Calculated properties

We ran r²SCAN on orthorhombic Y-Ni-Sn compound Y3NiSn2 (Pnma, no. 62) and found that its field gradient Vzz (Ni) is 5.74 ×10²¹ V/m², its field gradient's asymmetry (Ni) is 0.44, its quadrupole coupling size (Ni) is 22.5 MHz and its highest NQR line (Ni) is 11.6 MHz. When orthorhombic Sr-Ca-Ga-Sn compound SrCaGaSn (Amm2, no. 38) is calculated with r²SCAN, the field gradient Vzz (Sn) is 7.35 ×10²¹ V/m² and the field gradient's asymmetry (Sn) is 0.59. When ZnCN2 (I-42d) is calculated with r²SCAN, the field gradient Vzz (N) is 1.75 ×10²¹ V/m², the field gradient's asymmetry (N) is 0.67, the quadrupole coupling size (N) is 0.863 MHz and the highest NQR line (N) is 0.792 MHz. We ran r²SCAN+rVV10 on trigonal LiInZrBr6 (lithium indium zirconium bromide) (P-31c, no. 163) and found that its field gradient Vzz (Li) is 0.00 ×10²¹ V/m², its field gradient Vzz (In) is -0.60 ×10²¹ V/m², its field gradient's asymmetry (In) is 0.00, its quadrupole coupling size (In) is 11.3 MHz, its highest NQR line (In) is 1.88 MHz and its field gradient Vzz (Zr) is -0.47 ×10²¹ V/m². We ran r²SCAN on Sr2AuZnSn2 (P-6m2) and found that its field gradient Vzz (Sr) is -0.68 ×10²¹ V/m², its field gradient's asymmetry (Sr) is 0.00, its quadrupole coupling size (Sr) is 5.02 MHz, its highest NQR line (Sr) is 0.837 MHz, its field gradient Vzz (Zn) is 8.42 ×10²¹ V/m² and its field gradient's asymmetry (Zn) is 0.00. We ran r²SCAN on Ca3Ga2N4 (C2/m) and found that its field gradient Vzz (Ga) is -12.1 ×10²¹ V/m², its field gradient's asymmetry (Ga) is 0.01, its quadrupole coupling size (Ga) is 50.1 MHz and its highest NQR line (Ga) is 25.1 MHz. We ran r²SCAN on monoclinic Mg-Pd-Pt compound MgPd4Pt2 (C2/m, no. 12) and found that its field gradient Vzz (Mg) is -0.25 ×10²¹ V/m², its field gradient's asymmetry (Mg) is 0.42, its quadrupole coupling size (Mg) is 1.20 MHz and its highest NQR line (Mg) is 0.349 MHz. We ran r²SCAN+rVV10 on triclinic C11H17CdCl2N3 (P-1, no. 2) and found that its field gradient Vzz (Cd) is 6.37 ×10²¹ V/m² and its field gradient's asymmetry (Cd) is 0.58. When monoclinic SrCrO(AsO4) (C2/c, no. 15) is calculated with r²SCAN+U, the field gradient Vzz (Sr) is 10.6 ×10²¹ V/m², the field gradient's asymmetry (Sr) is 0.57, the quadrupole coupling size (Sr) is 78.2 MHz, the highest NQR line (Sr) is 12.7 MHz, the field gradient Vzz (Cr) is -15.6 ×10²¹ V/m² and the field gradient's asymmetry (Cr) is 0.18. When tetragonal Ni-Au-Zn compound NiAuZn2 (P4/mmm, no. 123) is calculated with r²SCAN, the field gradient Vzz (Ni) is 0.25 ×10²¹ V/m², the field gradient's asymmetry (Ni) is 0.02, the quadrupole coupling size (Ni) is 0.961 MHz, the highest NQR line (Ni) is 0.481 MHz and the field gradient Vzz (Zn) is 0.13 ×10²¹ V/m². When orthorhombic Ni-Pt compound NiPt2 (Pnma, no. 62) is calculated with r²SCAN, the field gradient Vzz (Ni) is -1.84 ×10²¹ V/m², the field gradient's asymmetry (Ni) is 0.06, the quadrupole coupling size (Ni) is 7.20 MHz and the highest NQR line (Ni) is 3.60 MHz. We ran r²SCAN on orthorhombic Pd-In-Bi compound Pd8InBi2 (Immm, no. 71) and found that its field gradient Vzz (In) is -2.20 ×10²¹ V/m², its field gradient's asymmetry (In) is 0.91, its quadrupole coupling size (In) is 41.1 MHz, its highest NQR line (In) is 6.36 MHz, its field gradient Vzz (Bi) is -20.3 ×10²¹ V/m² and its field gradient's asymmetry (Bi) is 0.56. When trigonal Y-Cu-Zn compound Y2Cu6Zn (P-3m1, no. 164) is calculated with r²SCAN, the field gradient Vzz (Y) is -0.58 ×10²¹ V/m², the field gradient's asymmetry (Y) is 0.00, the field gradient Vzz (Cu) is 2.21 ×10²¹ V/m², the field gradient's asymmetry (Cu) is 0.18, the quadrupole coupling size (Cu) is 11.8 MHz and the highest NQR line (Cu) is 5.91 MHz. When tetragonal La5RuTe4 (lanthanum ruthenium telluride) (I4/m, no. 87) is calculated with r²SCAN+rVV10, the field gradient Vzz (Ru) is -31.9 ×10²¹ V/m², the field gradient's asymmetry (Ru) is 0.00, the quadrupole coupling size (Ru) is 354 MHz, the highest NQR line (Ru) is 106 MHz, the field gradient Vzz (Te) is -5.72 ×10²¹ V/m² and the field gradient's asymmetry (Te) is 0.57. We ran r²SCAN on monoclinic Ca-Rh compound Ca2Rh (C2/m, no. 12) and found that its field gradient Vzz (Rh) is 2.80 ×10²¹ V/m² and its field gradient's asymmetry (Rh) is 0.22. We ran r²SCAN on BaLa2YRu (P4/mmm) and found that its field gradient Vzz (Ba) is 2.77 ×10²¹ V/m², its field gradient's asymmetry (Ba) is 0.00, its quadrupole coupling size (Ba) is 15.8 MHz, its highest NQR line (Ba) is 7.89 MHz, its field gradient Vzz (La) is -2.90 ×10²¹ V/m² and its field gradient's asymmetry (La) is 0.84.